compound  symmetry  method  result
K2PbCd2Te4  C2/m  r2SCAN+rVV10 shifted to the HSE06 gap  n(589 nm) at 26° from c 3.12; n(589 nm) at 47° from the a axis 3.13; index of refraction for b-polarized light (589 nm) 3.15
C6H18Cl2CoN18O4  P1  r2SCAN+rVV10 shifted to the HSE06 gap  refractive index n for 589 nm light polarised nearly perpendicular to (010) 1.65; n(589 nm) at 6° from c 1.67; n(589 nm) nearly ⊥ bc 1.71
BrCrI₂  C2/m  r2SCAN+U+rVV10 shifted to the HSE06 gap  n(589 nm) at 41° from c 2.58; index of refraction for b-polarized light (589 nm) 2.85; n(589 nm) at 23° from the a axis 3.03
C10H18O6  P21/c  r2SCAN+rVV10 shifted to the HSE06 gap  index of refraction for b-polarized light (589 nm) 1.61; n(589 nm) at 29° from c 1.62; n(589 nm) at 30° from the a axis 1.64
Li4DyTm3S8  R-3m  r2SCAN shifted to the HSE06 gap  no(589 nm) 2.47; nc(589 nm) 2.35
AgF₆Sr₂  P1̄  r2SCAN shifted to the HSE06 gap  n(589 nm) at 42° from the b axis 1.49; n(589 nm) at 52° from c 1.60; n(589 nm) at 45° from c 1.67
AuIrTe₂  R3̄m  r2SCAN+rVV10 shifted to the HSE06 gap  no(589 nm) 4.30; nc(589 nm) 5.18
Cl₃Mn  P1̄  r2SCAN+U+rVV10 shifted to the HSE06 gap  n(589 nm) at 65° from the b axis 1.89; n(589 nm) at 24° from c 2.48; n(589 nm) at 29° from the b axis 2.65
FO₃V₂  Amm2  r2SCAN+U shifted to the HSE06 gap  index of refraction for a-polarized light (589 nm) 3.19; index of refraction for b-polarized light (589 nm) 3.43; nc(589 nm) 3.01
Cs3Pb2CdBr9  P-3m1  r2SCAN shifted to the HSE06 gap with spin–orbit coupling  no(589 nm) 2.23; nc(589 nm) 2.24
YPuI6  C2  r2SCAN+rVV10 shifted to the HSE06 gap  589 nm index of refraction with vibration direction nearly normal to (001) 2.01; n(589 nm) at 6° from the a axis 2.06; index of refraction for b-polarized light (589 nm) 2.06
Ag5GaBr8  I-4m2  r2SCAN+rVV10 shifted to the HSE06 gap  no(589 nm) 1.98; nc(589 nm) 2.00
Ag₄Te₄Ti  I4̄2m  r2SCAN+rVV10 shifted to the HSE06 gap  no(589 nm) 4.31; nc(589 nm) 4.46
Cs₃Na₂NpS₆  C2/m  r2SCAN shifted to the HSE06 gap with spin–orbit coupling  n(589 nm) at 21° from the a axis 2.33; index of refraction for b-polarized light (589 nm) 2.34; n(589 nm) at 37° from c 2.45
CsGdSeTe₂Zn  Cmcm  r2SCAN+rVV10 shifted to the HSE06 gap  index of refraction for a-polarized light (589 nm) 2.98; index of refraction for b-polarized light (589 nm) 2.66; nc(589 nm) 2.79
NaBC6H3F5  P21  r2SCAN+rVV10 shifted to the HSE06 gap  n(589 nm) at 37° from the a axis 1.53; index of refraction for b-polarized light (589 nm) 1.72; n(589 nm) at 37° from c 1.79